Calculated properties

delafossite silver chromite by r2SCAN+U -> volume of the unit cell (hexagonal axes, Z = 3) 143.5 Å³, volume per atom 11.96 Å³
CaAs2O6 [P63/mcm, #193] by r²SCAN -> volume of the unit cell 207.9 Å³, number of formula units Z 2
ordered RbLiCdSe0.5S1.5 [C2, #5] by GGA-PBEsol -> volume of the unit cell 483.5 Å³, number of atoms in the cell 20, volume per atom 24.17 Å³
HgGa4P4Te [R3m] by HSE -> volume of the unit cell (hexagonal axes, Z = 3) 681.8 Å³, volume per atom 22.73 Å³